Calculated properties

r²SCAN+rVV10 predicts that Sc2GeS4 (P21/m) has a crystallographic density Dx of 3.26 g cm⁻³, a ΔE vs. competing phases of 76 meV per atom and an atomization energy per atom of 5.13 eV/atom.

r2SCAN meta-GGA gives AuZn (P31m, trigonal) a crystallographic density Dx of 13.92 g cm⁻³, a ΔE vs. competing phases of 7 meV per atom, an atomization energy per atom of 2.67 eV/atom and a DOS at the Fermi level of 0.17 per eV per atom.

r2SCAN meta-GGA gives Ga2In3As3Sb2 (Imm2, orthorhombic) a crystallographic density Dx of 5.523 g cm⁻³, an average distance from each atom to its closest neighbor of 2.626 Å, an a-axis lattice constant of 4.317 Å, a cell parameter along the b axis of 4.329 Å, a c-axis lattice parameter of 30.64 Å and a ⟨dNN⟩ (In site, 4-fold coordination) of 2.715 Å.

HSEsol predicts that Sr7Ga16PoTe16Se16 (P2, monoclinic) has a crystallographic density Dx of 5.28 g cm⁻³ and a ΔE vs. competing phases of 30 meV per atom.

r2SCAN meta-GGA predicts that ZnSc2In (Cmcm, orthorhombic) has a crystallographic density Dx of 5.479 g cm⁻³, an average distance from each atom to its closest neighbor of 2.937 Å, an a-axis lattice constant of 6.898 Å, a cell parameter along the b axis of 9.771 Å, a c-axis lattice parameter of 4.858 Å and a ⟨dNN⟩ (Zn site, 12-fold coordination) of 3.116 Å.

r²SCAN+rVV10 predicts that In32GeBi30Te (Cm) has a crystallographic density Dx of 8.67 g cm⁻³, a ΔE vs. competing phases of 26 meV per atom, an atomization energy per atom of 2.64 eV/atom and a DOS at the Fermi level of 0.24 per eV per atom.

r2SCAN meta-GGA gives FeCuAl2 (Fm-3m) a crystallographic density Dx of 5.72 g cm⁻³, a ΔE vs. competing phases of 24 meV per atom, an atomization energy per atom of 4.17 eV/atom and a DOS at the Fermi level of 0.32 per eV per atom.

r²SCAN+U gives AuCrO4 (P-1, triclinic) a crystallographic density Dx of 7.56 g cm⁻³ and a ΔE vs. competing phases of 143 meV per atom.

r2SCAN meta-GGA gives Sc4TaN5 (I4/m, tetragonal) a crystallographic density Dx of 6.48 g cm⁻³, a ΔE vs. competing phases of 25 meV per atom, an atomization energy per atom of 6.84 eV/atom and a DOS at the Fermi level of 0.22 per eV per atom.

HSE06 hybrid DFT predicts that DyZnAsO (P4/nmm) has a crystallographic density Dx of 7.68 g cm⁻³ and a ΔE vs. competing phases of -24 meV per atom.

r²SCAN+rVV10 predicts that Si0.94B0.06O1.97 glass (remark: a learned potential made the glass) has a dens. of 2.211 g cm⁻³, a Young modulus of 64.072 GPa, an avg. CN of cations of 3.941, an average bond distance of 1.609 Å and a formation energy of -2.944 eV/atom.

r²SCAN+rVV10 gives rock-salt ScAs (Fm-3m) a crystallographic density Dx of 4.90 g cm⁻³, a ΔE vs. competing phases of -405 meV per atom, an atomization energy per atom of 5.25 eV/atom and a DOS at the Fermi level of 0.11 per eV per atom. As measured, it has a cohesive energy of 945 kJ/mol (heats of formation).

GGA-PBEsol gives Ni7Pb (Fm-3m) a crystallographic density Dx of 10.84 g cm⁻³, an average distance from each atom to its closest neighbor of 2.558 Å, an a-axis lattice constant of 7.235 Å and a ⟨dNN⟩ (Pb site, 12-fold coordination) of 2.558 Å.

r2SCAN meta-GGA gives Ag8InSn3 (Imm2, orthorhombic) a crystallographic density Dx of 9.451 g cm⁻³, an average distance from each atom to its closest neighbor of 2.940 Å, an a-axis lattice constant of 9.041 Å, a cell parameter along the b axis of 10.01 Å, a c-axis lattice parameter of 5.180 Å and an average distance d_avg from In to the 12 nearest atoms of 3.033 Å.

r2SCAN meta-GGA gives Mn7B3 (P63mc) a crystallographic density Dx of 6.62 g cm⁻³, a ΔE vs. competing phases of 105 meV per atom, an atomization energy per atom of 4.29 eV/atom and a DOS at the Fermi level of 0.52 per eV per atom.

r2SCAN meta-GGA predicts that ZrCo4Cu (F-43m, cubic) has a crystallographic density Dx of 8.49 g cm⁻³.

r²SCAN+U gives CoHf(BO3)2 (R-3) a crystallographic density Dx of 5.98 g cm⁻³ and a ΔE vs. competing phases of 22 meV per atom.

a learned potential gives Si0.37Sr0.35Al0.19Ti0.09O1.555 glass a dens. of 3.347 g cm⁻³, a number density of atoms of 68.316 atoms/nm³ and a cation coordination number (average) of 5.187.

r²SCAN+rVV10 gives Cs8Rb4TiPb5Sn3S4 (P1) a crystallographic density Dx of 4.58 g cm⁻³ and an atomization energy per atom of 2.88 eV/atom.

r2SCAN meta-GGA gives CaAgInF6 (P42nm) a crystallographic density Dx of 4.39 g cm⁻³.

r²SCAN+rVV10 predicts that SiSrCaAlOxNy glass (Si:Sr:Ca:Al = 57:20:15:8, O:N = 49:51) (remark: a learned potential made the glass) has a dens. of 3.262 g cm⁻³, a Young modulus of 107.516 GPa, an avg. CN of cations of 4.835, an average bond distance of 2.115 Å and a formation energy of -2.161 eV/atom.

r2SCAN meta-GGA predicts that non-crystalline Fe0.78Co0.09B0.13 (remark: a learned potential made the glass; some cells are partly ordered) has a mass density ρm of 7.54 g cm⁻³.

HSE06 hybrid DFT gives Lu8Bi7TeO32 (C2, monoclinic) a crystallographic density Dx of 9.66 g cm⁻³ and a ΔE vs. competing phases of 67 meV per atom.

r2SCAN meta-GGA gives NaAg3RuO5 (C2/m, monoclinic) a crystallographic density Dx of 6.27 g cm⁻³ and an atomization energy per atom of 3.79 eV/atom.